formula & space group & theory & result \\
\hline
Mg3CuGa4 & P4/mmm & DFT (r2SCAN) & unit-cell volume 136.2 Å³; number of atoms in the cell 8; volume per atom 17.02 Å³ \\
Be$_3$HgTe$_2$S$_2$ & Cmm2 & r²SCAN+rVV10 & unit-cell volume 333.8 Å³; number of formula units Z 2 \\
W & Pm$\bar{3}$n & GFN1-xTB (tight binding) & unit-cell volume (8 atoms) 141.7 Å³ \\
RbCl$_3$ & R$\bar{3}$m & DFT (r2SCAN) & unit-cell volume (hexagonal axes) 522.3 Å³; number of formula units Z 3; volume per atom 43.53 Å³ \\
SbHCO & Pmn2$_1$ & DFT (r2SCAN) & unit-cell volume (8 atoms) 98.16 Å³; volume per atom 12.27 Å³ \\
Mn$_3$AlC & Cmcm & DFT (r2SCAN) & unit-cell volume (Z = 4) 235.0 Å³ \\
AlGa3AsP3 & R3m & PET-OMAD-S (machine-learned potential) & unit-cell volume (hexagonal axes) 499.5 Å³; number of formula units Z 3 \\
Sc$_4$PdAg$_3$ & P4/mmm & vdW-DF3-opt1 & unit-cell volume 151.2 Å³; number of formula units Z 1 \\
Ba4SrCdN2Bi2 & Cmmm & DFT (r2SCAN) & unit-cell volume 618.9 Å³; number of atoms in the cell 20 \\
Mn2SSe2 & R-3m & DFT (LDA) & unit-cell volume (hexagonal axes) 246.5 Å³; number of formula units Z 3 \\
BaZn2Si2 & I4/mmm & DFT (r2SCAN) & unit-cell volume 204.2 Å³; number of formula units Z 2 \\
S & P3221 & r²SCAN+rVV10 & unit-cell volume 74.08 Å³; number of atoms in the cell 3 \\
H$_2$SeO$_4$ & P2$_1$2$_1$2$_1$ & MACE-MPA-0+D3(BJ) (machine-learned potential) & unit-cell volume 339.4 Å³; number of atoms in the cell 28 \\
InGa$_2$Al$_2$As$_5$ & R3m & PET-MAD-S 1.6 (machine-learned potential) & unit-cell volume (hexagonal axes) 718.4 Å³; number of formula units Z 3 \\
SrCuPb & I4$_1$md & DFT (r2SCAN) & unit-cell volume 334.1 Å³; number of formula units Z 4 \\
CsBaBr$_3$ & Pnma & DFT (r2SCAN) & unit-cell volume (20 atoms) 811.8 Å³; volume per atom 40.59 Å³ \\
Ag$_3$BiSe$_4$ & Fmm2 & DFT (r2SCAN) & unit-cell volume (32 atoms) 905.2 Å³; volume per atom 28.29 Å³ \\
CdGa2Se2 & R-3m & hybrid DFT (HSE06) & unit-cell volume (hexagonal axes, Z = 3) 432.7 Å³ \\
Cd5AuAg2 & Immm & HSE12s & unit-cell volume (16 atoms) 314.7 Å³ \\
Ta$_2$Mn$_3$Ge & P6$_3$/mmc & DFT (r2SCAN) & unit-cell volume 167.3 Å³; number of formula units Z 2; volume per atom 13.94 Å³ \\
CaNb$_2$Ir$_2$ & I4/mmm & DFT (r2SCAN) & unit-cell volume 206.0 Å³; number of atoms in the cell 10; volume per atom 20.60 Å³ \\
Tl$_2$O$_2$(CO$_3$) & Cmcm & r²SCAN+rVV10 & unit-cell volume (Z = 4) 386.9 Å³ \\
BaCaSb & P4/nmm & DFT (PBEsol) & unit-cell volume (6 atoms) 213.7 Å³ \\
C & Fd-3m & PET-OMAD-S (machine-learned potential) & unit-cell volume (8 atoms) 44.90 Å³ \\